DFT results

[r2SCAN meta-GGA] UNi5Si3 (Pnma): mean atoms-in-molecules (AIM) charge on U = 1.57 e, mean atoms-in-molecules (AIM) charge on Ni = -0.40 e, mean atoms-in-molecules (AIM) charge on Si = 0.14 e
[r2SCAN meta-GGA] trigonal AuMg₆Pt₂ (P3̄m1, no. 164): mean atoms-in-molecules (AIM) charge on Mg = 1.53 e, mean atoms-in-molecules (AIM) charge on Pt = -3.47 e, mean atoms-in-molecules (AIM) charge on Au = -2.27 e
[r2SCAN meta-GGA] orthorhombic CaSe₃Y₂ (Immm, no. 71): mean atoms-in-molecules (AIM) charge on Ca = 1.41 e, mean atoms-in-molecules (AIM) charge on Y = 1.72 e, mean atoms-in-molecules (AIM) charge on Se = -1.62 e
[r2SCAN+rVV10] Mg2CdSe3 (Cc): mean atoms-in-molecules (AIM) charge on Mg = 1.65 e, mean atoms-in-molecules (AIM) charge on Cd = 0.81 e, mean atoms-in-molecules (AIM) charge on Se = -1.37 e
[r2SCAN+rVV10] tetragonal Br₃Fr₂K₅O₂ (I4/mmm, no. 139): mean atoms-in-molecules (AIM) charge on Fr = 0.79 e, mean atoms-in-molecules (AIM) charge on K = 0.80 e, mean atoms-in-molecules (AIM) charge on O = -1.51 e, mean atoms-in-molecules (AIM) charge on Br = -0.85 e
[r2SCAN meta-GGA] tetragonal Co₃IrP₄Y₂ (P4̄m2, no. 115): mean atoms-in-molecules (AIM) charge on Y = 1.75 e, mean atoms-in-molecules (AIM) charge on Co = -0.08 e, mean atoms-in-molecules (AIM) charge on Ir = -0.75 e, mean atoms-in-molecules (AIM) charge on P = -0.63 e
[r2SCAN meta-GGA] orthorhombic CaMg₅Sr₆ (Cmmm, no. 65): mean atoms-in-molecules (AIM) charge on Sr = 1.11 e, mean atoms-in-molecules (AIM) charge on Ca = 0.61 e, mean atoms-in-molecules (AIM) charge on Mg = -1.45 e
[r2SCAN+rVV10] KScIn2Cl6 (R-3): mean atoms-in-molecules (AIM) charge on K = 0.86 e, mean atoms-in-molecules (AIM) charge on Sc = 2.01 e, mean atoms-in-molecules (AIM) charge on In = 0.80 e, mean atoms-in-molecules (AIM) charge on Cl = -0.75 e
[r2SCAN meta-GGA] rhombohedral InRh₃Se₂Sn (R3̄m, no. 166): mean atoms-in-molecules (AIM) charge on Rh = -0.27 e, mean atoms-in-molecules (AIM) charge on In = 0.82 e, mean atoms-in-molecules (AIM) charge on Sn = 0.77 e, mean atoms-in-molecules (AIM) charge on Se = -0.39 e
[r2SCAN meta-GGA] orthorhombic Ag₄FSe₂ (Cmcm, no. 63): mean atoms-in-molecules (AIM) charge on Ag = 0.45 e, mean atoms-in-molecules (AIM) charge on Se = -0.51 e, mean atoms-in-molecules (AIM) charge on F = -0.78 e
[r2SCAN+U] monoclinic CoFeMnO₁₂P₃ (Pm, no. 6): mean atoms-in-molecules (AIM) charge on Co = 1.84 e, mean atoms-in-molecules (AIM) charge on Mn = 1.94 e, mean atoms-in-molecules (AIM) charge on Fe = 2.03 e, mean atoms-in-molecules (AIM) charge on P = 3.88 e, mean atoms-in-molecules (AIM) charge on O = -1.45 e
[r2SCAN+rVV10] cubic Br₆InLiRb₂ (Fm3̄m, no. 225): mean atoms-in-molecules (AIM) charge on Rb = 0.88 e, mean atoms-in-molecules (AIM) charge on Li = 0.91 e, mean atoms-in-molecules (AIM) charge on In = 1.56 e, mean atoms-in-molecules (AIM) charge on Br = -0.70 e
[r2SCAN meta-GGA] monoclinic As₄Hf₃Ni₇ (C2/m, no. 12): mean atoms-in-molecules (AIM) charge on Hf = 1.73 e, mean atoms-in-molecules (AIM) charge on Ni = -0.24 e, mean atoms-in-molecules (AIM) charge on As = -0.88 e
[r2SCAN meta-GGA] La3Ta2As2N4 (I4/mmm): mean atoms-in-molecules (AIM) charge on La = 1.79 e, mean atoms-in-molecules (AIM) charge on Ta = 2.04 e, mean atoms-in-molecules (AIM) charge on As = -1.31 e, mean atoms-in-molecules (AIM) charge on N = -1.71 e
[r2SCAN meta-GGA] rhombohedral GaSeY₂ (R3̄m, no. 166): mean atoms-in-molecules (AIM) charge on Y = 1.67 e, mean atoms-in-molecules (AIM) charge on Ga = -1.82 e, mean atoms-in-molecules (AIM) charge on Se = -1.51 e
[r2SCAN meta-GGA] orthorhombic Cu₁₀HfLa (Pmmm, no. 47): mean atoms-in-molecules (AIM) charge on La = 1.46 e, mean atoms-in-molecules (AIM) charge on Hf = 1.71 e, mean atoms-in-molecules (AIM) charge on Cu = -0.32 e